Task: estimate the r²SCAN result for the 119Sn Mössbauer effect in SrAuZnSn$_{2}$ intermetallic (space group #119).
Answer: isomer shift against CaSnO3 or SnO2 (Sn) 1.88 mm/s, quadrupole splitting (Sn) -0.54 mm/s, field gradient Vzz (Sn) 6.33 ×10²¹ V/m² and field gradient's asymmetry (Sn) 0.46

Q: What does r²SCAN give for the 119Sn Mössbauer effect in pyrochlore lutetium stannate?
A: The isomer shift against CaSnO3 or SnO2 (Sn) is 0.12 mm/s, the quadrupole splitting (Sn) is -0.90 mm/s, the field gradient Vzz (Sn) is 10.8 ×10²¹ V/m² and the field gradient's asymmetry (Sn) is 0.00.